We ran DFT-r2SCAN on In5CoCe (P4/mmm) and found that its net magnetic moment is 0.00 μB per formula unit. When α-Fe2O3 (R-3c) is calculated with optB86b-vdW (remark: in its own antiferromagnetic order), the net magnetic moment is 0.00 μB per formula unit. When Al4Co5Ge (P4/mmm) is calculated with r²SCAN+SOC (remark: other calculations of this phase find no net moment), the net magnetic moment is 1.60 μB per formula unit. When PtZnGa (P42/mmc) is calculated with DFT-r2SCAN, the net magnetic moment is 0.00 μB per formula unit.